| Formula | Space group | Functional | Result |
|---|---|---|---|
| hexagonal TiNiGa | P-62m | r2SCAN meta-GGA | conventional cell volume 122.8 Å³; number of atoms in the cell 9 |
| cubic Ac<sub>4</sub>AsSe<sub>3</sub> | Pm-3m | r2SCAN meta-GGA | cell volume 255.6 Å³; number of atoms in the cell 8 |